First-principles data

| Formula | Symmetry | Case | Theory | Result |
|---|---|---|---|---|
| Ge3P4 | P-43m, cubic | - | PET-OMAD-S (machine-learned potential) | lowest zone-center optical phonon frequency (negative if imaginary) 99.35 cm⁻¹; orientation-averaged linear thermal expansion coefficient αL(300 K) 14.62 10⁻⁶/K; Grüneisen coefficient at a temperature of 300 K 1.441; isobaric heat capacity at room temperature 158.13 J/(mol K); 298.15 K entropy 194.60 J/(mol K) |
| Hf3Mn2Ag | P4/mmm, tetragonal | (110) facet, 6.6 Å film | PBEsol+DMFT | Sommerfeld coefficient γ 50.430 mJ/(mol K²) |